Simulation summary

| formula | space group | theory | remark | result |
|---|---|---|---|---|
| ordered Hf$_{1.5}$Zr$_{0.5}$C | R$\bar{3}$m | r2SCAN meta-GGA | - | unit cell volume (hexagonal axes, 36 atoms) 595.8 Å³; volume per atom 16.55 Å³ |
| XeBr2 | I4/mmm | DFT-LDA | - | unit cell volume 233.1 Å³; number of atoms in the cell 6 |
| chalcopyrite copper indium diselenide | - | r2SCAN+rVV10 | - | unit cell volume 387.2 Å³; number of atoms in the cell 16 |
| Y17Ir6SbO36 | P1 | r2SCANh | - | unit cell volume (60 atoms) 804.6 Å³ |
| Pb3 Se4 Sn1 | Pm$\bar{3}$m | PBE+rVV10L | - | unit cell volume 230.6 Å³; number of atoms in the cell 8 |
| Ba2 O6 Pb1 Zr1 | P4/mmm | AM05 | - | unit cell volume 152.2 Å³; number of formula units Z 1; volume per atom 15.22 Å³ |
| LiCo2IO6 | R3 | HSE06 hybrid DFT | - | unit cell volume (hexagonal axes, Z = 3) 292.2 Å³ |
| B1 Sc3 Se6 | C2/m | r2SCAN+rVV10 | - | unit cell volume (Z = 4) 937.6 Å³ |
| C1 Ge8 Sn1 | R3m | HISS | - | unit cell volume (hexagonal axes) 641.0 Å³; number of atoms in the cell 30; volume per atom 21.37 Å³ |
| Ag1 Cr1 Te2 | R3m | DFT-LDA | - | unit cell volume (hexagonal axes) 296.5 Å³; number of formula units Z 3 |
| Cr1 S2 Tl1 | R3m | r2SCAN+rVV10 | - | unit cell volume (hexagonal axes, Z = 3) 244.3 Å³ |
| MgCo2Al3 | P4/mmm | r2SCAN meta-GGA | - | unit cell volume 82.50 Å³; number of formula units Z 1 |
| Ba4 Sn1 | P4/nbm | r2SCAN meta-GGA | - | unit cell volume 567.6 Å³; number of formula units Z 2; volume per atom 56.76 Å³ |
| AuO2 | Cmcm | DFT-LDA | - | unit cell volume 147.2 Å³; number of formula units Z 4 |
| Sb2 Te5 | Fdd2 | PET-OMat-S (machine-learned potential) | doubtful: it relaxed to a cell whose proportions differ from the given one's by over 8% | unit cell volume (Z = 8) 2655 Å³; volume per atom 47.41 Å³ |
| Br1 Cl4 I1 S1 Tl2 | I4mm | r2SCAN+SOC | - | unit cell volume 520.8 Å³; number of formula units Z 2; volume per atom 28.93 Å³ |